PBE run on YNi4As2 (P42/mnm) finished: unit-cell volume (Z = 2) = 198.0 Å³, volume per atom = 14.14 Å³
r2SCAN+D4 run on Ba3In2As4 (C2/c) finished: unit cell volume (36 atoms) = 1162 Å³
MACE-MPA-0 (machine-learned potential) run on AgZn3InSe5 (P1) finished: volume of the unit cell (Z = 2) = 515.3 Å³
PBE+D3(BJ) run on zinc silicon nitride (ZnSiN2) (P3m1) finished: conventional cell volume = 42.08 Å³, number of formula units Z = 1
r²SCAN run on Ga3In2P4Sb (Cm) finished: unit cell volume = 477.7 Å³, number of formula units Z = 2
PBEsol run on Ti3TaCN3 (P4/mmm) finished: unit cell volume (8 atoms) = 78.10 Å³
r²SCAN run on manganese(II) oxide (MnO) (Cmc21) finished: cell volume V = 102.7 Å³, number of atoms in the cell = 8
HISS+SOC run on Mo6IrRh (Pm-3) finished: unit cell volume = 119.2 Å³, number of atoms in the cell = 8, volume per atom = 14.89 Å³
r2SCAN+rVV10 run on Zn5O4 (I-4) finished: unit-cell volume = 208.6 Å³, number of formula units Z = 2
HSE06 run on HfZr3GeSi (C2) finished: unit cell volume = 233.2 Å³, number of atoms in the cell = 12
HSE06 run on BaAgSeF (P4/nmm) finished: volume of the unit cell (8 atoms) = 181.2 Å³
r²SCAN run on Ba3ZnS4 (P21/m) finished: unit cell volume (16 atoms) = 456.5 Å³